With DFT-PBEsol, we obtain for AgAuInY [F$\bar{4}$3m, #216] a unit-cell volume of 325.1 Å³ and a number of atoms in the cell of 16.

With DFT-r2SCAN, we obtain for ordered In$_{0.75}$Al$_{0.25}$P$_{0.625}$As$_{0.375}$ [Cm, #8] a unit cell volume (32 atoms) of 808.3 Å³ and a volume per atom of 25.26 Å³.

With PET-OMat-S (machine-learned potential), we obtain for Ba$_{6}$SSe$_{4}$ [C2/m, #12] a volume of the conventional unit cell (Z = 2) of 870.6 Å³ and a volume per atom of 39.57 Å³.

With DFT-r2SCAN, we obtain for Cu$_{25}$Hf$_{5}$Li$_{12}$Ni$_{2}$ [Amm2, #38] a volume of the unit cell (Z = 2) of 1296 Å³ and a volume per atom of 14.73 Å³.

Calculations on BaN$_{4}$WZr [P2$_{1}$/m, #11] with DFT-HSE06 yield a cell volume V (Z = 2) of 238.4 Å³.

With AM05, we obtain for BaHgSe$_{2}$ [Pmc2$_{1}$, #26] a conventional cell volume (Z = 4) of 494.4 Å³.

With r2SCAN+rVV10, we obtain for Sb$_{4}$SeTe$_{2}$ [R$\bar{3}$m, #166] a unit cell volume (hexagonal axes) of 652.1 Å³ and a number of formula units Z of 3.

With BEEF-vdW, we obtain for CuMoNb$_{2}$ [P4/mmm, #123] a conventional cell volume of 64.80 Å³, a number of formula units Z of 1 and a volume per atom of 16.20 Å³.

Calculations on Cl$_{5}$K$_{3}$Rb$_{2}$ [C2/m, #12] with DFT-PBEsol yield a volume of the unit cell of 545.0 Å³ and a number of formula units Z of 2.

With DFT-r2SCAN, we obtain for Rb2NaInF6 [Fm-3m] a conventional cell volume of 649.2 Å³ and a number of formula units Z of 4.

Calculations on sigma-AlTa$_{2}$ [P4$_{2}$/mnm, #136] with SCAN yield a unit cell volume (Z = 10) of 498.6 Å³ and a volume per atom of 16.62 Å³.

With DFT-r2SCAN, we obtain for Ni$_{2}$Pd$_{3}$ [C2/c, #15] a volume of the conventional unit cell (20 atoms) of 269.2 Å³ and a volume per atom of 13.46 Å³.